1. Nb4C3S (P63/mmc): r²SCAN mean Bader atomic volume of niobium 11.5 Å³, mean Bader atomic volume of carbon 11.7 Å³, mean Bader atomic volume of sulfur 18.3 Å³
2. BaMgAgGe2 (I-4m2): r²SCAN mean Bader atomic volume of barium 26.6 Å³, mean Bader atomic volume of magnesium 7.4 Å³, mean Bader atomic volume of silver 24.4 Å³, mean Bader atomic volume of germanium 29.9 Å³
3. Li2MnCl5 (Cm): r2SCAN+U mean Bader atomic volume of lithium 3.8 Å³, mean Bader atomic volume of manganese 10.2 Å³, mean Bader atomic volume of chlorine 33.3 Å³
4. LuPb2 (I4/mmm): r²SCAN mean Bader atomic volume of lutetium 18.7 Å³, mean Bader atomic volume of lead 32.6 Å³
5. CsLu2CuS4 (Cmcm): r²SCAN mean Bader atomic volume of cesium 31.6 Å³, mean Bader atomic volume of lutetium 14.3 Å³, mean Bader atomic volume of copper 13.0 Å³, mean Bader atomic volume of sulfur 28.2 Å³
6. Sr2CdBiSb (Cmc21): r2SCAN+rVV10 mean Bader atomic volume of strontium 21.6 Å³, mean Bader atomic volume of cadmium 26.0 Å³, mean Bader atomic volume of bismuth 53.6 Å³, mean Bader atomic volume of antimony 46.7 Å³
7. NaCrSnSe4 (Pm): r2SCAN+rVV10 mean Bader atomic volume of sodium 10.3 Å³, mean Bader atomic volume of chromium 10.8 Å³, mean Bader atomic volume of tin 16.3 Å³, mean Bader atomic volume of selenium 33.6 Å³
8. BaLaAgS3 (Pnma): r2SCAN+rVV10 mean Bader atomic volume of silver 19.7 Å³, mean Bader atomic volume of barium 26.7 Å³, mean Bader atomic volume of lanthanum 20.6 Å³, mean Bader atomic volume of sulfur 29.6 Å³
9. Zr2Pt2InSb (I-42d): r²SCAN mean Bader atomic volume of zirconium 14.9 Å³, mean Bader atomic volume of platinum 26.7 Å³, mean Bader atomic volume of indium 21.5 Å³, mean Bader atomic volume of antimony 25.1 Å³
10. RhSn2 (I4/mcm): r²SCAN mean Bader atomic volume of rhodium 18.5 Å³, mean Bader atomic volume of tin 20.3 Å³
11. HfPdPtCu (I-4m2): r²SCAN mean Bader atomic volume of hafnium 12.1 Å³, mean Bader atomic volume of palladium 16.8 Å³, mean Bader atomic volume of platinum 20.1 Å³, mean Bader atomic volume of copper 12.4 Å³
12. Sc3SbO7 (C222_1): r²SCAN mean Bader atomic volume of scandium 8.7 Å³, mean Bader atomic volume of antimony 8.6 Å³, mean Bader atomic volume of oxygen 13.1 Å³
13. WCr3B4 (Imm2): r²SCAN mean Bader atomic volume of tungsten 12.6 Å³, mean Bader atomic volume of chromium 8.8 Å³, mean Bader atomic volume of boron 8.0 Å³
14. Fr2NaMoBr6 (Fm-3m): r2SCAN+U+rVV10 mean Bader atomic volume of francium 42.0 Å³, mean Bader atomic volume of sodium 9.2 Å³, mean Bader atomic volume of molybdenum 15.2 Å³, mean Bader atomic volume of bromine 37.3 Å³
15. Ca2ZnBi2 (Cmc2_1): r2SCAN+rVV10 mean Bader atomic volume of calcium 15.6 Å³, mean Bader atomic volume of zinc 19.7 Å³, mean Bader atomic volume of bismuth 47.4 Å³
16. Ca2Pd3InGa4 (P-4m2): r²SCAN mean Bader atomic volume of calcium 14.3 Å³, mean Bader atomic volume of palladium 24.1 Å³, mean Bader atomic volume of indium 22.1 Å³, mean Bader atomic volume of gallium 18.4 Å³
17. YMn7O12 (Im-3): r2SCAN+U mean Bader atomic volume of yttrium 12.3 Å³, mean Bader atomic volume of manganese 8.1 Å³, mean Bader atomic volume of oxygen 11.3 Å³
18. Ba2Mg5Zn12 (R-3m): r²SCAN mean Bader atomic volume of barium 27.0 Å³, mean Bader atomic volume of magnesium 7.4 Å³, mean Bader atomic volume of zinc 23.7 Å³
19. CsCoF4 (P-1): r2SCAN+U mean Bader atomic volume of cesium 35.3 Å³, mean Bader atomic volume of cobalt 7.3 Å³, mean Bader atomic volume of fluorine 15.3 Å³
20. Li2MgSiSe4 (Pmn2_1): r²SCAN mean Bader atomic volume of lithium 3.8 Å³, mean Bader atomic volume of magnesium 7.1 Å³, mean Bader atomic volume of silicon 8.2 Å³, mean Bader atomic volume of selenium 41.5 Å³
21. SrYAgBr6 (P-31c): r2SCAN+rVV10 mean Bader atomic volume of silver 19.9 Å³, mean Bader atomic volume of strontium 19.8 Å³, mean Bader atomic volume of yttrium 14.7 Å³, mean Bader atomic volume of bromine 39.4 Å³
22. Ti3B2 (P4/mbm): r²SCAN mean Bader atomic volume of titanium 10.9 Å³, mean Bader atomic volume of boron 13.3 Å³
23. C12H14Cl6N2Pu (P-1): r2SCAN+rVV10 mean Bader atomic volume of nitrogen 13.9 Å³, mean Bader atomic volume of hydrogen 5.5 Å³, mean Bader atomic volume of plutonium 17.9 Å³, mean Bader atomic volume of carbon 10.2 Å³, mean Bader atomic volume of chlorine 33.1 Å³
24. CuCr4O12 (C2): r2SCAN+U mean Bader atomic volume of copper 9.4 Å³, mean Bader atomic volume of chromium 7.4 Å³, mean Bader atomic volume of oxygen 15.9 Å³
25. KPuP2S7 (P2_1/c): r²SCAN mean Bader atomic volume of potassium 22.8 Å³, mean Bader atomic volume of plutonium 20.5 Å³, mean Bader atomic volume of phosphorus 10.0 Å³, mean Bader atomic volume of sulfur 30.1 Å³
26. SrCu2Ga5 (Immm): r²SCAN mean Bader atomic volume of strontium 18.8 Å³, mean Bader atomic volume of copper 15.9 Å³, mean Bader atomic volume of gallium 18.3 Å³
27. Ce2Cl5F2 (Cmmm): r2SCAN+U mean Bader atomic volume of cerium 17.7 Å³, mean Bader atomic volume of chlorine 32.8 Å³, mean Bader atomic volume of fluorine 18.0 Å³
28. Hf2ON2 (C2/m): r²SCAN mean Bader atomic volume of hafnium 10.7 Å³, mean Bader atomic volume of oxygen 15.5 Å³, mean Bader atomic volume of nitrogen 15.3 Å³
29. BaCu3As2 (C2/m): r²SCAN mean Bader atomic volume of barium 26.7 Å³, mean Bader atomic volume of copper 13.5 Å³, mean Bader atomic volume of arsenic 24.7 Å³
30. V5Mo4Ni (P4/mmm): r²SCAN mean Bader atomic volume of vanadium 10.7 Å³, mean Bader atomic volume of molybdenum 17.7 Å³, mean Bader atomic volume of nickel 14.9 Å³
31. Sc5AgGa4 (P4/mmm): r²SCAN mean Bader atomic volume of scandium 12.2 Å³, mean Bader atomic volume of silver 26.6 Å³, mean Bader atomic volume of gallium 25.4 Å³
32. HfIrAl (Pnma): r²SCAN mean Bader atomic volume of hafnium 13.5 Å³, mean Bader atomic volume of iridium 30.9 Å³, mean Bader atomic volume of aluminum 6.6 Å³